DFT results

Within r2SCAN+rVV10 with HSE06 band edges, Se on the Si site in AgAlSiSe4 (I-4, No. 82) (remark: further charges may be stable) is found to have a zero-phonon transition energy for hole capture by the q = -1 defect of 1.64 eV, a dFC (hole capture, initial charge state -1) of 0.58 eV, a ⟨ħω⟩ (h⁺ capture, initial q = -1) of 15 meV, a lower bound to the Huang-Rhys S factor for hole capture at a centre in charge state -1 of 37.2, a classical NMP hole-capture barrier (initial charge state -1) of 0.49 eV and a peak emission energy Eem for hole capture at charge -1 (if radiative) of 1.06 eV.
Within r2SCAN, Sc2(CO3)3 (I213) is found to have a ⟨V_Bader⟩(Sc) of 8.9 Å^3, a ⟨V_Bader⟩(C) of 3.2 Å^3 and a ⟨V_Bader⟩(O) of 14.6 Å^3.
Mg2ZnO3 (Cmc21, No. 36) was studied in r2SCAN, where its hull distance equals 72 meV/atom, its cohesive energy equals 4.69 eV/atom and its mass density equals 3.80 g/cc.
C11H8Cl2N2OZn (C2/c) was studied in r2SCAN+rVV10, where its rigidity modulus equals 6.6 GPa, its Young's modulus E equals 17.2 GPa, its Poisson's coefficient ν equals 0.31, its mass density equals 1.85 g/cc, its bulk modulus under hydrostatic loading equals 13.2 GPa and its elastic anisotropy (universal index) equals 1.6.
Within r2SCAN+rVV10, LiBiUS4 (Imma) is found to have a hull distance of 27 meV/atom, a cohesive energy of 4.45 eV/atom, a mass density of 5.35 g/cc and a spin-orbit-corrected formation energy per atom of -1.188 eV/atom.
SrBiAsO6 (P312, No. 149) (biaxial ε∥ = +2.4%, (0001) plane) was studied in HSE06, where its theoretical direct band gap equals 3.025 eV, its strain energy Es equals 14.95 meV/atom and its mean in-plane normal stress in the tension-positive convention equals 6.908 GPa.
Within r2SCAN+rVV10, P-6m2 LiPd(10-11) on I-42m Zr3GeO8(103) is found to have a d_min (film–substrate) of 1.81 Å and an interfacial dipole energy of -2.22 eV.
A Si dopant on an Al site in BaAl(BO3)F2 (BABF) (P-62c, No. 190) was studied in r2SCAN with HSE06 band edges (remark: further charges may be stable), where its trap level Et − Ev (−/+) equals 6.45 eV and its trap depth Ec − Et (−/+) equals 1.85 eV.
Ca3Sn2O7 (Cmc21) was studied in TASK, where its theoretical smallest vertical gap minus fundamental gap at the TASK level equals 0.01 eV.
Rb2Gd2Te3S (P3m1) was studied in r2SCAN+rVV10, where its ⟨V_Bader⟩(Rb) equals 29.1 Å^3, its ⟨V_Bader⟩(Gd) equals 18.6 Å^3, its ⟨V_Bader⟩(Te) equals 47.8 Å^3 and its ⟨V_Bader⟩(S) equals 36.6 Å^3.
Holes in Ba3ZnSb2O9 (P63/mmc) was studied in HSE06+SOC, where its Seebeck coefficient α for a doping density of 1e+18/cm³ at 300 K equals 729 μV/K, its Seebeck coefficient α for a doping density of 1e+19/cm³ at 300 K equals 531 μV/K, its Seebeck coefficient α for a doping density of 1e+20/cm³ at 300 K equals 335 μV/K and its Seebeck coefficient α for a doping density of 1e+21/cm³ at 300 K equals 145 μV/K.
BaMgF4 (Cmc21) was studied in r2SCAN, where its energy offset between the first and second valence bands equals 0.00 eV.